First-principles data

Ge2In2Sr3 in Immm, #71; DFT (r2SCAN); permittivity at 633 nm (ε1) 9.7; permittivity at 633 nm (ε2) 14
Pt3Rh3Zr2 in Pmmm, #47; DFT (r2SCAN); permittivity at 633 nm (ε1) 14; permittivity at 633 nm (ε2) 23
BaIrMg2 in Cmcm, #63; DFT (r2SCAN); permittivity at 633 nm (ε1) -3.8; permittivity at 633 nm (ε2) 15
CuP2Sr in Cmcm, #63; DFT (r2SCAN); permittivity at 633 nm (ε1) 0.42; permittivity at 633 nm (ε2) 5.4
CInY2Zr in P4/mmm, #123; DFT (r2SCAN); permittivity at 633 nm (ε1) 13; permittivity at 633 nm (ε2) 23
ScMgZr2O in P4/mmm; DFT (r2SCAN); permittivity at 633 nm (ε1) 1.1; permittivity at 633 nm (ε2) 17
CaNi4B4 in P42/n; DFT (r2SCAN); permittivity at 633 nm (ε1) -0.84; permittivity at 633 nm (ε2) 14
FeHfTa in I4mm, #107; DFT (r2SCAN); permittivity at 633 nm (ε1) 0.51; permittivity at 633 nm (ε2) 29
Pd4Pt3Zn2 in C2/m, #12; DFT (r2SCAN); permittivity at 633 nm (ε1) -15; permittivity at 633 nm (ε2) 22
TbIrIn in P-62m; DFT (r2SCAN); permittivity at 633 nm (ε1) -0.75; permittivity at 633 nm (ε2) 14
CuO12Sr4Ti3 in Im-3m, #229; DFT (r2SCAN); permittivity at 633 nm (ε1) 4.0; permittivity at 633 nm (ε2) 3.3
AuCu3La2Sn4 in P-4m2, #115; DFT (r2SCAN); permittivity at 633 nm (ε1) -0.90; permittivity at 633 nm (ε2) 20
CHfNbSn in P63mc, #186; DFT (r2SCAN); permittivity at 633 nm (ε1) 3.1; permittivity at 633 nm (ε2) 17
AuNi4Tb in F-43m, #216; DFT (r2SCAN); permittivity at 633 nm (ε1) -9.6; permittivity at 633 nm (ε2) 26
Fe4RhZr5 in P4/mmm, #123; DFT (r2SCAN); permittivity at 633 nm (ε1) 1.7; permittivity at 633 nm (ε2) 19
Nd2Ni2Cd in P4/mbm; DFT (r2SCAN); permittivity at 633 nm (ε1) -5.0; permittivity at 633 nm (ε2) 22
Au2FeNi in P4mm, #99; DFT (r2SCAN); permittivity at 633 nm (ε1) -8.1; permittivity at 633 nm (ε2) 17
Rh2SbSnSr in P4/nmm, #129; DFT (r2SCAN); permittivity at 633 nm (ε1) -5.3; permittivity at 633 nm (ε2) 11
Nb2Ni3Ru3 in Pmmm; DFT (r2SCAN); permittivity at 633 nm (ε1) 2.9; permittivity at 633 nm (ε2) 45
SrCa12Ag6 in Im-3; DFT (r2SCAN); permittivity at 633 nm (ε1) -9.7; permittivity at 633 nm (ε2) 5.7
AgHg2InS4 in Cm, #8; r2SCAN+rVV10; permittivity at 633 nm (ε1) 7.6; permittivity at 633 nm (ε2) 2.1
CP2Te3Y6 in C2/m, #12; DFT (r2SCAN); permittivity at 633 nm (ε1) 11; permittivity at 633 nm (ε2) 5.6
Al3Ca7N2 in Cmmm, #65; DFT (r2SCAN); permittivity at 633 nm (ε1) 5.5; permittivity at 633 nm (ε2) 9.1
CaInLa2N in P4/mmm, #123; r2SCAN+rVV10; permittivity at 633 nm (ε1) 5.8; permittivity at 633 nm (ε2) 17
Ru5Si2SnZr2 in P4/mbm, #127; DFT (r2SCAN); permittivity at 633 nm (ε1) 15; permittivity at 633 nm (ε2) 22
Rh8SbTe2 in Immm; DFT (r2SCAN); permittivity at 633 nm (ε1) -7.3; permittivity at 633 nm (ε2) 32
BiCa2Pd4Sb3 in P-4m2, #115; DFT (r2SCAN); permittivity at 633 nm (ε1) -7.6; permittivity at 633 nm (ε2) 7.6
Au7Cu5Mg in Imm2, #44; DFT (r2SCAN); permittivity at 633 nm (ε1) -13; permittivity at 633 nm (ε2) 9.1
Bi2LaPt in P4/nmm, #129; r2SCAN+rVV10; permittivity at 633 nm (ε1) -4.2; permittivity at 633 nm (ε2) 13
Si2SrZn6 in P4/mmm, #123; DFT (r2SCAN); permittivity at 633 nm (ε1) -6.8; permittivity at 633 nm (ε2) 29
BaOs2Si2 in Fddd; DFT (r2SCAN); permittivity at 633 nm (ε1) 8.2; permittivity at 633 nm (ε2) 12
SrBi2Cu2O4Se2 in I4/mmm; r2SCAN+rVV10; permittivity at 633 nm (ε1) 4.0; permittivity at 633 nm (ε2) 1.0